Computed values

r2SCAN+rVV10 predicts that Pt2IrTe6 [P-31m] has a real part of the dielectric constant at a wavelength of 633 nm of 2.1 and an imaginary part of the dielectric function at 633 nm of 22.
DFT (r2SCAN) predicts that MoPt2Zn [P4/mmm] has a real part of the dielectric constant at a wavelength of 633 nm of -2.5 and an imaginary part of the dielectric function at 633 nm of 23.
DFT (r2SCAN) predicts that Ag7Te2S2 [C2/m] has a real part of the dielectric constant at a wavelength of 633 nm of 7.2 and an imaginary part of the dielectric function at 633 nm of 5.7.
DFT (r2SCAN) gives ThRh2Ge2 [I4/mmm] a real part of the dielectric constant at a wavelength of 633 nm of 1.8 and an imaginary part of the dielectric function at 633 nm of 19.
DFT (r2SCAN) predicts that CaCuAl3 [I4mm] has a real part of the dielectric constant at a wavelength of 633 nm of 2.0 and an imaginary part of the dielectric function at 633 nm of 24.
DFT (r2SCAN) gives MnIrCuGa [F-43m] a real part of the dielectric constant at a wavelength of 633 nm of 3.1 and an imaginary part of the dielectric function at 633 nm of 25.
r2SCAN+rVV10 gives SrZnSb2 [P4/nmm] a real part of the dielectric constant at a wavelength of 633 nm of 7.3 and an imaginary part of the dielectric function at 633 nm of 4.5.
DFT (r2SCAN) gives CaLaPt4In2 [P-6m2] a real part of the dielectric constant at a wavelength of 633 nm of -4.5 and an imaginary part of the dielectric function at 633 nm of 11.
r2SCAN+rVV10 gives La6GeP2S3 [C2/m] a real part of the dielectric constant at a wavelength of 633 nm of 4.2 and an imaginary part of the dielectric function at 633 nm of 4.3.
DFT (r2SCAN) gives ScRhAgIn [F-43m] a real part of the dielectric constant at a wavelength of 633 nm of -0.08 and an imaginary part of the dielectric function at 633 nm of 11.
DFT (r2SCAN) predicts that YRh4Ga6 [P-6m2] has a real part of the dielectric constant at a wavelength of 633 nm of -5.4 and an imaginary part of the dielectric function at 633 nm of 18.
DFT (r2SCAN) predicts that ScNi4Sn6 [I-42m] has a real part of the dielectric constant at a wavelength of 633 nm of 2.9 and an imaginary part of the dielectric function at 633 nm of 27.